Cu3Os4O12 (Im-3) / DFT-r2SCAN / cell volume (38 atoms): 403.2 Å³ / volume per atom: 10.61 Å³
HoLiF4 (P2/m, #10) / r2SCAN+rVV10 / volume of the unit cell: 70.14 Å³ / number of formula units Z: 1 / volume per atom: 11.69 Å³
Pd8Al2Sb (C2/m) / SevenNet-l3i5 (machine-learned potential) / cell volume V: 345.0 Å³ / number of formula units Z: 2
KBiNb2O6 (P4/mmm) / DFT-PBEsol / volume of the conventional unit cell (10 atoms): 132.1 Å³ / volume per atom: 13.21 Å³
W3NbS8 (R-3m, #166) / rev-vdW-DF2 / volume of the unit cell (hexagonal axes): 657.7 Å³ / number of atoms in the cell: 36 / volume per atom: 18.27 Å³
TiTaAlC (P-3m1) / DFT-r2SCAN / unit cell volume: 112.6 Å³ / number of formula units Z: 2
double perovskite MnMgLa2O6 / DFT-r2SCAN / unit-cell volume (Z = 2): 233.4 Å³
zincblende GaSb / WC / volume of the unit cell (Z = 4): 227.3 Å³